Calculations on TlIn2TiBr6 (space group P-1) with r2SCAN+U+rVV10 yield a ΔEf of -1.0 eV per atom.
With DFT (r2SCAN), we obtain for ordered Ba₀.₇₅Sr₀.₂₅C₂ (space group C2, monoclinic) (shear strain of +3.6% between the [100] and [010] directions) a min. optical phonon freq. at Γ (imag. as negative) of 45.13 cm-1.
Calculations on Rb2NbOCl5 (space group I4mm) with r2SCAN+rVV10 yield a ΔEf of -2.2 eV per atom.
With hybrid DFT (HSE06), we obtain for Ca₃In₃O₁₄Si₂Ta (space group P321, trigonal) a ΔEf of -2.6 eV per atom.
Calculations on C₂₄H₃₈Cu₄I₆N₄O₄ (space group P-1, triclinic) with r2SCAN+rVV10 yield an elastic stiffness constant C45 of -1.1 GPa, an elastic stiffness constant C46 of 1.1 GPa and an elastic stiffness constant C56 of -0.8 GPa.
With hybrid DFT (HSE06), we obtain for a Hf substitutional on Al in amorphous O₅₇.₁₄Al₂₈.₅₇Mg₁₄.₂₉ (mean across sites) (remark: this method failed its lab check; a learned potential made the glass) a U_eff (q = 0) of 0.16 eV.
With DFT (r2SCAN), we obtain for AlHf₂Si (space group Amm2, orthorhombic) a ΔEf of -0.7 eV per atom.
With r2SCAN shifted to the HSE06 gap, we obtain for CsH₈LaN₄ (space group Cc, monoclinic) a refractive index at 589 nm in a direction 43° from the a axis of 1.68, a n (λ = 589 nm, E at 20° to c) of 1.70 and a refractive index nb at 589 nm of 1.72.
Calculations on CeCl₆Pd (space group P-1, triclinic) with hybrid DFT (HSE06) yield a calculated minimum direct energy gap of 1.95 eV and a calculated band gap including spin-orbit coupling of 1.86 eV.
With rVV10, we obtain for fluorine (space group C2/m, monoclinic) (external pressure of 1.5 GPa) a min. optical phonon freq. at Γ (imag. as negative) of 84.84 cm-1.
With r2SCAN with HSE06 band edges, we obtain for a missing O atom in orthorhombic perovskite praseodymium indate (position 8d, fractional coordinates 0.2, 0.56, 0.69, growth limit with the lowest E_form for this defect) (remark: further charges may be stable) a defect formation energy at the valence band maximum (q = +2) of -3.45 eV, a defect formation energy at the valence band maximum (q = +1) of -0.90 eV and a defect formation energy at the valence band maximum (q = 0) of 1.78 eV.
Calculations on HfO₆TeZn (space group P-31c, trigonal) with DFT (r2SCAN) yield a dE_g/dP of 39.3 meV/GPa, a calculated band gap volume deformation potential of -5.02 eV, a calculated volume deformation potential of the minimum direct band gap of -4.41 eV and a bulk modulus B of 128 GPa.
With r2SCAN shifted to the HSE06 gap, we obtain for CaZnSbF (space group P4/nmm) a calculated absorption onset energy minus bandgap of 1.77 eV, an E_onset (direct absorption, α = 10/μm) of 2.83 eV, a direct contribution to the absorption coefficient at 589 nm of 0.097 per μm and an ideal solar cell efficiency η (thickness L = 0.5 μm, direct absorption) of 3.6 %.
With r2SCAN+rVV10, we obtain for BiCo₃ (space group Pmna, orthorhombic) a volume per atom of 17 A^3/atom.
Calculations on C₁₄H₁₄Mn₂NO₈P (space group P-1, triclinic) with r2SCAN+rVV10 yield an avg. Bader vol. (N) of 12.2 Å^3, an avg. Bader vol. (H) of 6.7 Å^3, an avg. Bader vol. (Mn) of 9.6 Å^3, an avg. Bader vol. (C) of 9.5 Å^3, an avg. Bader vol. (P) of 16.3 Å^3 and an avg. Bader vol. (O) of 19.1 Å^3.
With DFT (r2SCAN), we obtain for Cu₂O₅Y₂ (space group Pna2₁, orthorhombic) a magnetic moment of 0.0 μB per atom.
Calculations on FeSc₂Zr (space group Imm2, orthorhombic) with DFT (r2SCAN) yield a volume per atom of 20 A^3/atom.
With DFT (r2SCAN), we obtain for C₂Mn₄SiZn (space group P-6m2, hexagonal) a shear modulus μ of 86.5 GPa, a Young's modulus of elasticity of 222 GPa, a Poisson's ratio of 0.28, a calculated density of 6.41 g/cm^3, a bulk modulus B of 169 GPa and a universal anisotropy of 0.08.
With r2SCAN+U, we obtain for CsCaPuF6 (space group Imma) a convex hull distance ΔE_hull of 127 meV per atom and a calculated density of 4.16 g/cm^3.
Calculations on the (100) surface of Pt2CuGa (space group I4/mmm) (7.9 Å film) with r2SCAN+SOC yield a surface energy of 1.8 J m-2.
Calculations on a N substitutional on Se in Hg₂MgSe₃ (space group Imm2, orthorhombic) (2b (0, 0.5, 0.27)) with r2SCAN+rVV10 with HSE06 band edges (remark: further charges may be stable) yield a number of unpaired electrons per defect of charge +3 of 0.00, a number of unpaired electrons per defect of charge +2 of 1 and a number of unpaired electrons per defect of charge -1 of 0.00.
With HSE06 with spin–orbit coupling, we obtain for n-type carriers in La₂O₁₁Ti₄ (space group C2/c, monoclinic) (remark: The electrons are so heavy that they may hop rather than move in bands, which the calculation assumes) a thermoelectric power at 300 K and a carrier density of 1e+18 cm⁻³ of -728 μV/K, a thermoelectric power at 300 K and a carrier density of 1e+19 cm⁻³ of -530 μV/K and a thermoelectric power at 300 K and a carrier density of 1e+20 cm⁻³ of -332 μV/K.
With DFT (r2SCAN), we obtain for GeNaO₄Rh (space group Imma, orthorhombic) an avg. Bader vol. (Na) of 8.3 Å^3, an avg. Bader vol. (Rh) of 13.3 Å^3, an avg. Bader vol. (Ge) of 6.5 Å^3 and an avg. Bader vol. (O) of 12.7 Å^3.
With r2SCAN with spin–orbit coupling, we obtain for p-type carriers in N₆Si₂Sr₅ (space group C2/c, monoclinic) a thermoelectric power at 300 K and a carrier density of 1e+18 cm⁻³ of 564 μV/K, a thermoelectric power at 300 K and a carrier density of 1e+19 cm⁻³ of 366 μV/K and a thermoelectric power at 300 K and a carrier density of 1e+20 cm⁻³ of 175 μV/K.
Calculations on MgNiO₄Pb (space group Imma, orthorhombic) with r2SCAN+U yield an O 2p electron count per atom (filled states) of 5.1 and an occupied O 2p band center relative to the valence band maximum of -2.79 eV.
Calculations on KSe₃Sn (space group P-1, triclinic) with DD-r2SCANH yield a calculated band-gap energy of 2.2 eV.
With DFT (r2SCAN), we obtain for Ba₄InPd₄ (space group P4₂/n, tetragonal) a bulk resistivity times mean free path along the axis where the product is largest of 41.1 ×10⁻¹⁶ Ω m².
With DFT (r2SCAN), we obtain for Sc8Fe2Rh (space group C2/m) an electronic density of states at the Fermi level N(EF) of 0.74 per eV per atom.
Calculations on Hf in place of Ti at the interface of TiSi(101) on Si(001) (1.69×10¹⁴ per cm²) with hybrid DFT (HSE06) (remark: an idealized interface; the same calculation in r2SCAN failed its lab check) yield an electron SBH of 0.59 eV and a Schottky barrier height for holes of 0.57 eV.
Calculations on Al₃La₂Pt₄Si (space group P-4m2, tetragonal) with DFT (r2SCAN) yield a La-site Vzz of 5.64 ×10²¹ V/m², a lanthanum electric field gradient (EFG) asymmetry parameter of 0.23, a magnitude of the La quadrupole coupling constant of 28.1 MHz, a highest ν_NQR(La) of 5.99 MHz, a Si-site Vzz of -1.30 ×10²¹ V/m² and a silicon electric field gradient (EFG) asymmetry parameter of 0.00.
Calculations on C5H10ClNO (space group P212121) with r2SCAN+rVV10 yield a mean Bader effective charge QB of C of 0.42 e, a mean Bader effective charge QB of H of 0.12 e, a mean Bader effective charge QB of O of -1.24 e, a mean Bader effective charge QB of N of -1.31 e and a mean Bader effective charge QB of Cl of -0.75 e.
Calculations on Ga₃Ta₂ (space group C2/m, monoclinic) with DFT (r2SCAN) yield a Ta 5d contribution to N(EF) in states per eV per Ta atom of 0.60, a Ga 4s contribution to N(EF) in states per eV per Ga atom of 0.034 and a Ga 4p contribution to N(EF) in states per eV per Ga atom of 0.18.